Computed values

r²SCAN gives amorphous Fe83P10C7 (remark: a learned potential made the glass; some cells are partly ordered) a harmonic heat capacity at 100 K of 0.244 kJ/(kg K), a harmonic heat capacity at 150 K of 0.338 kJ/(kg K), a harmonic heat capacity at 200 K of 0.391 kJ/(kg K), a harmonic heat capacity at 250 K of 0.422 kJ/(kg K), a harmonic heat capacity at 300 K of 0.442 kJ/(kg K) and a harmonic heat capacity at 400 K of 0.464 kJ/(kg K). r2SCAN+rVV10 gives amorphous As40Se43Te17 (remark: a learned potential made the glass) a harmonic heat capacity at 500 K of 0.287 kJ/(kg K) and a harmonic heat capacity at 600 K of 0.288 kJ/(kg K). r2SCAN+rVV10 gives amorphous Ge12Si8Te80 (remark: a learned potential made the glass) a harmonic heat capacity at 100 K of 0.173 kJ/(kg K), a harmonic heat capacity at 150 K of 0.194 kJ/(kg K), a harmonic heat capacity at 200 K of 0.204 kJ/(kg K), a harmonic heat capacity at 250 K of 0.209 kJ/(kg K), a harmonic heat capacity at 300 K of 0.213 kJ/(kg K) and a harmonic heat capacity at 400 K of 0.216 kJ/(kg K). r2SCAN+rVV10 predicts that amorphous Si–Mg–O–N (24.2 at.% Si, 17.5 at.% Mg, 43.1 at.% O and 15.2 at.% N) (remark: a learned potential made the glass) has a harmonic heat capacity at 500 K of 1.01 kJ/(kg K) and a harmonic heat capacity at 600 K of 1.07 kJ/(kg K). r²SCAN predicts that amorphous NiTaWP (atomic ratio Ni:Ta:W:P = 55:17:5:23) (remark: a learned potential made the glass) has a harmonic heat capacity at 100 K of 0.171 kJ/(kg K), a harmonic heat capacity at 150 K of 0.226 kJ/(kg K), a harmonic heat capacity at 200 K of 0.257 kJ/(kg K), a harmonic heat capacity at 250 K of 0.274 kJ/(kg K), a harmonic heat capacity at 300 K of 0.285 kJ/(kg K) and a harmonic heat capacity at 400 K of 0.297 kJ/(kg K). r2SCAN+rVV10 predicts that amorphous Ta17.5Bi15.5O67 (remark: a learned potential made the glass) has a harmonic heat capacity at 500 K of 0.301 kJ/(kg K) and a harmonic heat capacity at 600 K of 0.310 kJ/(kg K). r2SCAN+rVV10 gives amorphous Al19.4Zr17.2O63.4 (remark: a learned potential made the glass) a harmonic heat capacity at 500 K of 0.695 kJ/(kg K) and a harmonic heat capacity at 600 K of 0.725 kJ/(kg K). r2SCAN+rVV10 predicts that amorphous Si–Ca–O–N (29.7 at.% Si, 14 at.% Ca, 22.6 at.% O and 33.8 at.% N) (remark: a learned potential made the glass) has a harmonic heat capacity at 100 K of 0.235 kJ/(kg K), a harmonic heat capacity at 150 K of 0.384 kJ/(kg K), a harmonic heat capacity at 200 K of 0.511 kJ/(kg K), a harmonic heat capacity at 250 K of 0.616 kJ/(kg K), a harmonic heat capacity at 300 K of 0.702 kJ/(kg K) and a harmonic heat capacity at 400 K of 0.828 kJ/(kg K). r2SCAN+rVV10 predicts that amorphous Si27.9La6.5O65.6 (remark: a learned potential made the glass) has a harmonic heat capacity at 500 K of 0.737 kJ/(kg K) and a harmonic heat capacity at 600 K of 0.781 kJ/(kg K). r2SCAN+rVV10 predicts that amorphous Hf19.1Ta12.2O68.7 (remark: a learned potential made the glass) has a harmonic heat capacity at 500 K of 0.329 kJ/(kg K) and a harmonic heat capacity at 600 K of 0.340 kJ/(kg K). r2SCAN+rVV10 gives amorphous In12.7Zn9.4W7.2Sn6.9O63.8 (remark: a learned potential made the glass) a harmonic heat capacity at 500 K of 0.426 kJ/(kg K) and a harmonic heat capacity at 600 K of 0.440 kJ/(kg K). r2SCAN+rVV10 gives amorphous SiC1.258N0.968 (density 3.157 g/cm³) (remark: a learned potential made the glass) a harmonic heat capacity at 500 K of 1.02 kJ/(kg K) and a harmonic heat capacity at 600 K of 1.11 kJ/(kg K). r2SCAN+rVV10 gives amorphous Zn14.1Mg13.7In13.2Ga4.6O54.4 (remark: a learned potential made the glass) a harmonic heat capacity at 500 K of 0.571 kJ/(kg K) and a harmonic heat capacity at 600 K of 0.588 kJ/(kg K). r²SCAN gives amorphous FeZrCo (atomic ratio Fe:Zr:Co = 67:20:13) (remark: a learned potential made the glass) a harmonic heat capacity at 500 K of 0.383 kJ/(kg K) and a harmonic heat capacity at 600 K of 0.386 kJ/(kg K). r²SCAN predicts that amorphous Co0.62B0.14P0.24 (remark: a learned potential made the glass) has a harmonic heat capacity at 500 K of 0.514 kJ/(kg K) and a harmonic heat capacity at 600 K of 0.524 kJ/(kg K). r2SCAN+rVV10 gives amorphous GeTeSe (atomic ratio Ge:Te:Se = 44:32:24) (remark: a learned potential made the glass) a harmonic heat capacity at 100 K of 0.204 kJ/(kg K), a harmonic heat capacity at 150 K of 0.236 kJ/(kg K), a harmonic heat capacity at 200 K of 0.250 kJ/(kg K), a harmonic heat capacity at 250 K of 0.257 kJ/(kg K), a harmonic heat capacity at 300 K of 0.262 kJ/(kg K) and a harmonic heat capacity at 400 K of 0.266 kJ/(kg K). r2SCAN+rVV10 gives amorphous Zn66Hf17Sn17 oxide (remark: a learned potential made the glass) a harmonic heat capacity at 100 K of 0.183 kJ/(kg K), a harmonic heat capacity at 150 K of 0.264 kJ/(kg K), a harmonic heat capacity at 200 K of 0.325 kJ/(kg K), a harmonic heat capacity at 250 K of 0.369 kJ/(kg K), a harmonic heat capacity at 300 K of 0.400 kJ/(kg K) and a harmonic heat capacity at 400 K of 0.439 kJ/(kg K). r2SCAN+rVV10 predicts that amorphous Si20.5B8.6Al6.8O64.1 (remark: a learned potential made the glass; the cells have voids) has a harmonic heat capacity at 100 K of 0.276 kJ/(kg K), a harmonic heat capacity at 150 K of 0.431 kJ/(kg K), a harmonic heat capacity at 200 K of 0.564 kJ/(kg K), a harmonic heat capacity at 250 K of 0.677 kJ/(kg K), a harmonic heat capacity at 300 K of 0.772 kJ/(kg K) and a harmonic heat capacity at 400 K of 0.921 kJ/(kg K). r2SCAN+rVV10 gives amorphous Nb16.2Ti8.6La7O68.2 (remark: a learned potential made the glass) a harmonic heat capacity at 500 K of 0.557 kJ/(kg K) and a harmonic heat capacity at 600 K of 0.576 kJ/(kg K). r2SCAN+rVV10 predicts that amorphous GeSiSe (atomic ratio Ge:Si:Se = 28:36:36) (remark: a learned potential made the glass) has a harmonic heat capacity at 100 K of 0.228 kJ/(kg K), a harmonic heat capacity at 150 K of 0.295 kJ/(kg K), a harmonic heat capacity at 200 K of 0.336 kJ/(kg K), a harmonic heat capacity at 250 K of 0.361 kJ/(kg K), a harmonic heat capacity at 300 K of 0.378 kJ/(kg K) and a harmonic heat capacity at 400 K of 0.396 kJ/(kg K). r2SCAN+rVV10 gives amorphous GeS (atomic ratio Ge:S = 42:58) (remark: a learned potential made the glass) a harmonic heat capacity at 100 K of 0.273 kJ/(kg K), a harmonic heat capacity at 150 K of 0.357 kJ/(kg K), a harmonic heat capacity at 200 K of 0.407 kJ/(kg K), a harmonic heat capacity at 250 K of 0.438 kJ/(kg K), a harmonic heat capacity at 300 K of 0.456 kJ/(kg K) and a harmonic heat capacity at 400 K of 0.477 kJ/(kg K). r2SCAN+rVV10 gives amorphous Al9.7Ta9Hf8.4Si6.4O66.6 (remark: a learned potential made the glass) a harmonic heat capacity at 500 K of 0.458 kJ/(kg K) and a harmonic heat capacity at 600 K of 0.479 kJ/(kg K). r2SCAN+rVV10 predicts that amorphous Sn14.5Al11.5Ga11.1O62.9 (remark: a learned potential made the glass) has a harmonic heat capacity at 500 K of 0.570 kJ/(kg K) and a harmonic heat capacity at 600 K of 0.593 kJ/(kg K). r2SCAN+rVV10 gives amorphous La21.8Si15.2O63 (remark: a learned potential made the glass) a harmonic heat capacity at 500 K of 0.484 kJ/(kg K) and a harmonic heat capacity at 600 K of 0.503 kJ/(kg K).